Computed values

| crystal | symmetry | functional | remark | result |
|---|---|---|---|---|
| tetragonal NaSr₂La₅Zn₁₆Al₈ | No. 123 | r2SCAN+rVV10 | the magnetic order is undecided | magnetic moment per formula unit 0.54 μB |
| hexagonal AlF₃ | No. 182 | r2SCAN | - | total magnetic moment 0.00 μB/formula unit |
| tetragonal Co₄CuAl₃ | No. 99 | AM05 | another spin order may be lower | total magnetic moment 4.66 μB per formula unit |
| monoclinic AgNi₂O₄ | No. 10 | r2SCAN | the magnetic order is undecided | net moment 0.99 μB per formula unit |
| tetragonal Mn₆PtNi | No. 123 | LDA | - | total magnetic moment per formula unit 1.22 μB |
| orthorhombic KP | No. 19 | HSE06 | - | total spin moment 0.00 μB per formula unit |
| hexagonal LaCuAu | No. 194 | r2SCAN | - | total magnetic moment 0.00 μB per formula unit |
| triclinic SmLu₃S₈ | No. 1 | TASK | another spin order may be lower | net magnetic moment per formula unit 5.23 μB |
| tetragonal LuScIrZn | No. 129 | r2SCAN | - | magnetic moment per formula unit 0.00 μB |
| brannerite-type MgV₂O₆ | - | r2SCAN+U | - | magnetic moment 0.00 μB per formula unit |
| tetragonal Sr₅BiNi₂O₁₀ | No. 139 | r2SCAN+U | - | net moment per formula unit 1.01 μB |
| monoclinic Ga₃S₄ | No. 13 | r2SCAN+rVV10 | - | net moment per formula unit 0.00 μB |
| tetragonal Fe₂Co₅Ni | No. 139 | PBEsol+SOC | - | total spin moment 13.45 μB/formula unit |
| rhombohedral V₃MoO₆ | No. 155 | r2SCAN | the magnetic order is undecided | net moment per formula unit 4.0 μB |
| orthorhombic La₂MnCuSi₄ | No. 38 | PBEsol | another spin order may be lower | total spin moment 2.36 μB/formula unit |
| orthorhombic NaGa₂(N₃)N₂ | No. 36 | r2SCAN | - | magnetic moment per formula unit 0.00 μB |
| SrPaN2 | R-3m | r2SCAN | - | total spin moment per formula unit 0.00 μB |
| rhombohedral TaSe | No. 166 | r2SCAN+rVV10 | - | magnetic moment 0.00 μB per formula unit |
| trigonal Tb₄Zr₂N₅ | No. 164 | r2SCAN | 4f moments left out; the magnetic order is undecided | magnetic moment 1.00 μB per formula unit |
| PbHfF6 | Cmme | r2SCAN | - | total spin moment per formula unit 0.00 μB |
| Cu2AlBSe4 | I-4 | r2SCAN | - | net magnetic moment 0.00 μB per formula unit |
| tetragonal Co₉Ga₈Sb₂ | No. 123 | r2SCAN | the magnetic order is undecided | magnetic moment per formula unit 1.08 μB |
| YP3O9 | P-6c2 | r2SCAN | - | total spin moment 0.00 μB per formula unit |
| Co2Ni5Pt3Cu6 | P1 | r2SCAN | another spin order may be lower | total magnetic moment 8.12 μB per formula unit |